L12 HfRh3
functional: DFT-r2SCAN
states at the Fermi level: 0.80 per eV per atom

RaH2Cl4 (Fddd, No. 70)
functional: r²SCAN+rVV10 shifted to the HSE06 gap
refractive index at 589 nm (along a): 1.73
refractive index at 589 nm (along b): 1.74
refractive index at 589 nm (along c): 1.60